Within r²SCAN + spin-orbit coupling, Y2CrIr3 (R-3m) is found to have an Y orbital moment for magnetization along the c axis of -0.002 Bohr magnetons and an orbital moment μL of Cr for spins parallel to the a axis of 0.021 Bohr magnetons.

Ti3VN4 (Cmmm) was studied in r²SCAN + spin-orbit coupling, where its orbital moment μL of V for spins parallel to the a axis equals -0.019 Bohr magnetons and its V orbital magnetic moment (spin quantization axis along b) equals -0.021 Bohr magnetons.

Within r²SCAN + spin-orbit coupling, V2RuIr (Immm) is found to have a V orbital moment for magnetization along the c axis of 0.014 Bohr magnetons, a Ru orbital moment for magnetization along the c axis of -0.003 Bohr magnetons, an Ir orbital moment for magnetization along the c axis of -0.003 Bohr magnetons, a V orbital magnetic moment (spin quantization axis along b) of 0.000 Bohr magnetons and a Ru orbital magnetic moment (spin quantization axis along b) of 0.004 Bohr magnetons.

Within r²SCAN + spin-orbit coupling, ZrMnCo2Ir2Al2 (P-4m2) is found to have a Zr orbital moment for magnetization along the c axis of 0.000 Bohr magnetons.

Within r²SCAN + spin-orbit coupling, TaMnCo4 (F-43m) is found to have an orbital moment μL of Ta for spins parallel to the a axis of -0.029 Bohr magnetons, an orbital moment μL of Mn for spins parallel to the a axis of 0.019 Bohr magnetons and an orbital moment μL of Co for spins parallel to the a axis of 0.090 Bohr magnetons.

Within r²SCAN + spin-orbit coupling, MgInVO4 (P4122) is found to have a V orbital moment for magnetization along the c axis of -0.013 Bohr magnetons and an orbital moment μL of V for spins parallel to the a axis of -0.037 Bohr magnetons.

Within r²SCAN + spin-orbit coupling, CoNi2Rh (Ama2) is found to have an orbital moment μL of Co for spins parallel to the a axis of 0.079 Bohr magnetons and a Co orbital moment for magnetization along the c axis of 0.074 Bohr magnetons.

Within r²SCAN + spin-orbit coupling, VMn5Al4 (P4/mmm) is found to have a V orbital moment for magnetization along the c axis of -0.021 Bohr magnetons and an orbital moment μL of V for spins parallel to the a axis of -0.020 Bohr magnetons.

Within r²SCAN + spin-orbit coupling, ScNbCoRu (P4mm) is found to have a Sc orbital moment for magnetization along the c axis of -0.002 Bohr magnetons, a Nb orbital moment for magnetization along the c axis of 0.001 Bohr magnetons, a Co orbital moment for magnetization along the c axis of 0.051 Bohr magnetons, an orbital moment μL of Nb for spins parallel to the a axis of 0.004 Bohr magnetons and an orbital moment μL of Co for spins parallel to the a axis of 0.049 Bohr magnetons.

CoNi3Rh2 (C2/m) was studied in r²SCAN + spin-orbit coupling, where its μ_orb of Co (spins ∥ [401]) equals 0.098 Bohr magnetons.

ZrCoRu2C (P4/mmm) was studied in r²SCAN + spin-orbit coupling, where its Co orbital moment for magnetization along the c axis equals 0.037 Bohr magnetons, its C orbital moment for magnetization along the c axis equals 0.002 Bohr magnetons, its orbital moment μL of Zr for spins parallel to the a axis equals -0.003 Bohr magnetons and its orbital moment μL of C for spins parallel to the a axis equals -0.001 Bohr magnetons.

Sc3MnC3 (Cmcm) was studied in r²SCAN + spin-orbit coupling, where its Mn orbital moment for magnetization along the c axis equals -0.007 Bohr magnetons and its orbital moment μL of Mn for spins parallel to the a axis equals 0.005 Bohr magnetons.

NaZnF4 (P21/c) was studied in r²SCAN + spin-orbit coupling, where its m_orb(Zn) for M ∥ [1 0 0.12] equals 0.010 Bohr magnetons and its Zn orbital magnetic moment (spin quantization axis along b) equals 0.020 Bohr magnetons.

Mn2TaSe6 (C2/m) was studied in r²SCAN + spin-orbit coupling, where its Ta orbital magnetic moment (spin quantization axis along b) equals -0.029 Bohr magnetons.

Within r²SCAN + spin-orbit coupling, A15 V3Al is found to have a μ_orb of V (spins ∥ [1 −1 −1]) of -0.017 Bohr magnetons and a μ_orb of V (spins ∥ [110]) of -0.019 Bohr magnetons.

Within r²SCAN + spin-orbit coupling, CrNiRh (Imm2) is found to have a Ni orbital moment for magnetization along the c axis of 0.017 Bohr magnetons.